First-principles data

Task: estimate the r²SCAN with HSE06 band edges result for the Sr_{Rh} defect in Sr₂RhTaO₆ in I4/m, no. 87 (in the growth that favours it most) (remark: further charges may be stable).
Answer: defect formation energy E^f for a mid-gap Fermi level 1.49 eV

Task: estimate the r²SCAN with HSE06 band edges result for the In_{Zn} defect in calcite-type ZnCO₃ (in the growth that favours it most) (remark: further charges may be stable).
Answer: defect formation energy E^f for a mid-gap Fermi level 0.18 eV

Q: What does r²SCAN with HSE06 band edges give for the V_{Sc} defect in SrAgScSe₃ in Pnma, no. 62 (in the growth that favours it most)?
A: The defect formation energy E^f for a mid-gap Fermi level is 0.29 eV.

Task: estimate the r²SCAN with HSE06 band edges result for the F_{Se} defect in Cu₂CdSnSe₃S in Cm, no. 8 (site 4b at 0.14 0.25 0.77, in the growth that favours it most).
Answer: defect formation energy E^f for a mid-gap Fermi level 1.05 eV

Q: What does r²SCAN with HSE06 band edges give for F on O's site in Ba3Lu4O9 in R3 (site 9b at 0.0 0.54 0.58, in the growth that favours it most) (remark: further charges may be stable)?
A: The defect formation energy E^f for a mid-gap Fermi level is -0.77 eV.

Q: What does r²SCAN+rVV10 with HSE06 band edges give for the V_{Cd} defect in MgCdSe₂ in P4̄m2, no. 115 (in the growth that favours it most)?
A: The defect formation energy E^f for a mid-gap Fermi level is 1.95 eV.

Q: What does r²SCAN with HSE06 band edges give for the V_{Ga} defect in SrGa₂O₄ in P2₁, no. 4 (site 2a at 0.29 0.33 0.81, in the growth that favours it most)?
A: The defect formation energy E^f for a mid-gap Fermi level is 4.66 eV.

Task: estimate the r²SCAN with HSE06 band edges result for the Oᵢ defect in SnGe₃O₈ in Immm, no. 71 (in the growth that favours it most).
Answer: defect formation energy E^f for a mid-gap Fermi level 4.23 eV

Q: What does r²SCAN+rVV10 with HSE06 band edges give for the Si_{Ga} defect in GaTeCl in Pnnm, no. 58 (in the growth that favours it most)?
A: The defect formation energy E^f for a mid-gap Fermi level is 1.19 eV.

Task: estimate the r²SCAN+rVV10 with HSE06 band edges result for the Sr_{Ag} defect in AgAuCl₄ in C2/c, no. 15 (in equilibrium with the phases into which the crystal would decompose) (remark: further charges may be stable).
Answer: defect formation energy E^f for a mid-gap Fermi level 0.64 eV

Q: What does r²SCAN with HSE06 band edges give for the In_{Ga} defect in In₃GaN₄ in Cm, no. 8 (in equilibrium with the phases into which the crystal would decompose) (remark: Its formation energy is below zero at every Fermi level, so either the crystal takes up this defect in bulk, or a competing phase that would limit it isn't listed)?
A: The defect formation energy E^f for a mid-gap Fermi level is -0.41 eV.

Task: estimate the r²SCAN with HSE06 band edges result for S on Se's site in CoPSe in Pbca (in the growth that favours it most).
Answer: defect formation energy E^f for a mid-gap Fermi level 0.16 eV

Task: estimate the r²SCAN+rVV10 with HSE06 band edges result for the Mg_{Ga} defect in GaAlSb₂ in I4̄2d, no. 122 (in the growth that favours it most).
Answer: defect formation energy E^f for a mid-gap Fermi level 0.18 eV

Q: What does r²SCAN+rVV10 with HSE06 band edges give for F on O's site in C2H10As2N2O4 in C2/c (site 8f at 0.16 0.5 0.52, in equilibrium with the phases into which the crystal would decompose)?
A: The defect formation energy E^f for a mid-gap Fermi level is 1.43 eV.

Task: estimate the r²SCAN with HSE06 band edges result for the V_{N} defect in In₂(CN₂)₃ in R3̄c, no. 167 (in equilibrium with the phases into which the crystal would decompose).
Answer: defect formation energy E^f for a mid-gap Fermi level 1.32 eV

Task: estimate the r²SCAN+rVV10 with HSE06 band edges result for interstitial S in BiScS3 in P21/m (in the growth that favours it most) (remark: further charges may be stable).
Answer: defect formation energy E^f for a mid-gap Fermi level 0.75 eV